Crystal	Symmetry	Method	Result
Cs<sub>2</sub>PdTeO<sub>6</sub>	P-3m1, trigonal	r²SCAN-L	cell volume (Z = 1) 191.3 Å³
Ag-Ru compound AgRu	P4/mmm, tetragonal	vdW-DF2	conventional cell volume 34.68 Å³; number of atoms in the cell 2